Computed values

r2SCAN meta-GGA gives hexagonal Al3 Pt1 Sn2 Y3 [P-62m, hexagonal] a states at the Fermi level of 0.44 per eV per atom.
r2SCAN meta-GGA predicts that orthorhombic Ga1 Mg3 Pt2 [Ibam, orthorhombic] has a states at the Fermi level of 0.40 per eV per atom.